Computed values

When a Cd antisite on the Mg site (Cd(Mg)) in MgHgCd₂S₄ (I4̄2m, #121) is calculated with r²SCAN+rVV10 with HSE06 band edges, the transition level ε(2+/0) measured from the VBM is 0.06 eV and the transition level ε(2+/0) measured down from the CBM is 2.16 eV.

When La₄ZnAg₂Ga (R3̄m, #166) is calculated with SevenNet-l3i5 (machine-learned potential), the V/N is 28 Å3/atom.